Simulation summary

r²SCAN+rVV10 predicts that orthorhombic CaYAuTe3 (space group Pnma) has an E above hull of 28 meV atom⁻¹, an atomization energy per atom of 4.31 eV/atom, a calculated density of 6.74 g/cm^3 and a formation enthalpy with spin-orbit coupling of -1.320 eV/atom.

hybrid DFT (HSE06) predicts that the (101) surface of Sr2La4Sn3O2 (space group I4/mmm) (4.8 Å film) has a surface ionisation energy of 2.27 eV.

r²SCAN+rVV10 predicts that triclinic Rb2Cd3Sn2S8 (space group P-1) has a cell volume per atom of 27.7 Å3/atom.

r²SCAN shifted to the HSE06 gap predicts that orthorhombic RaPdF4 (space group Cmc21) has an index of refraction for a-polarized light (589 nm) of 1.93, a nb(589 nm) of 1.69 and a RI at 589 nm (along c) of 1.73.

DFT (r2SCAN) predicts that cubic Rh2Si (space group Fm-3m) (spin-orbit: if heavy) has a r2SCAN resistivity of a square wire of width 8 nm at 300 K, including any spin-orbit correction of 14.1 μΩ·cm.

DFT (r2SCAN) predicts that orthorhombic CaPdGa2Ge (space group Imm2) has a Ca 3d partial density of states at the Fermi level per eV per Ca atom of 0.25, a Pd 4d partial density of states at the Fermi level per eV per Pd atom of 0.25, a Ga 4s partial density of states at the Fermi level per eV per Ga atom of 0.031, a Ga 4p partial density of states at the Fermi level per eV per Ga atom of 0.24, a Ge 4s partial density of states at the Fermi level per eV per Ge atom of 0.029 and a Ge 4p partial density of states at the Fermi level per eV per Ge atom of 0.32.

DFT (r2SCAN) predicts that tetragonal Ba3Lu2O6 (space group I4/mmm) has a maximum polar LO phonon wavenumber of 648 cm-1.

DFT-LDA gives tetragonal BeMgZn2S4 (space group P-42m) an electron effective mass m* of 0.26 m_e.

DFT (r2SCAN) gives triclinic TiSn4O10 (space group P-1) an ε(0) of 17.7.

hybrid DFT (HSE06) gives trigonal GaAl2BAs4 (space group P3m1) (fixed GaAl2BP4 cell) a lowest optical phonon frequency at Γ (imaginary shown as negative) of 37.05 cm-1.

DFT (r2SCAN) gives monoclinic Ce2Ac3UN6 (space group C2/m) a Ce 5d partial density of states at the Fermi level per eV per Ce atom of 0.19, a Ce 4f partial density of states at the Fermi level per eV per Ce atom of 0.75, an Ac 6d partial density of states at the Fermi level per eV per Ac atom of 0.30, an Ac 5f partial density of states at the Fermi level per eV per Ac atom of 0.040, a U 6d partial density of states at the Fermi level per eV per U atom of 0.047 and a U 5f partial density of states at the Fermi level per eV per U atom of 0.47.

hybrid DFT (HSE06) predicts that CuGa2O4 (space group I41/amd) has a largest unsigned sphere-projected magnetic moment among copper sites of 0.79 Bohr magnetons.

hybrid DFT (HSE06) gives monoclinic K2MgV3F12 (space group C2/m) a largest unsigned sphere-projected magnetic moment among vanadium sites of 1.90 Bohr magnetons.

DFT (r2SCAN) gives rhombohedral LaAgAl4Ge2 (space group R-3m) an elastic modulus c11 of 154 GPa, an elastic modulus c12 of 48.6 GPa, an elastic modulus c13 of 45.1 GPa, an elastic modulus c33 of 152 GPa, an elastic modulus c44 of 43.9 GPa and an elastic modulus c14 of 13.2 GPa.

DFT (r2SCAN) predicts that rhombohedral MgAg2Zn9 (space group R-3m) has a zz component of the Mg electric-field-gradient tensor in its principal axis system of 1.17 ×10²¹ V/m², an EFG asymmetry parameter η at the Mg site of 0.00, a size of the Mg NMR quadrupolar coupling CQ of 5.62 MHz and a highest NQR transition frequency for Mg of 1.69 MHz.

DFT (r2SCAN) predicts that RhIrO4 (space group P-421m) has a calculated density of 9.47 g/cm^3, a formation energy ΔEcp relative to the most competing phases of -4 meV atom⁻¹, an atomization energy per atom of 4.96 eV/atom and a density of states at the Fermi level of 0.33 per eV per atom.